Calculated properties

Calculations on Fe₈HfSe₁₅ (P1) with hybrid DFT (HSE06) yield a calculated E_gap of 0.60 eV.